Within MACE-MPA-0 (machine-learned potential), KRbRuO2Cl4 (I-4m2) is found to have a volume of 29.0 Å^3/atom.

N₂TiZn (I4̄2d) (at 600 K) was studied in r²SCAN, where its frequency at 50% cumulative lattice thermal conductivity for 100 nm grains equals 90 cm⁻¹ and its frequency at 90% cumulative lattice thermal conductivity for 100 nm grains equals 213 cm⁻¹.

KNi₃O₁₁P₃ (P2₁/c) was studied in derived from the RPA on the spins' coupling (on r2SCAN+U's orbitals) (remark: too small to rank the orders), where its RPA energy of the ferromagnetic state relative to the most stable antiparallel order equals 0.2 meV per magnetic atom.

Within r²SCAN, Ag₃F₁₂KMg₄ (Im3̄) is found to have a highest Mg NQR frequency of 0.053 MHz, an electric field gradient (EFG) V_zz at fluorine nuclei of 2.96 ×10²¹ V/m² and a fluorine electric field gradient (EFG) asymmetry parameter of 0.90.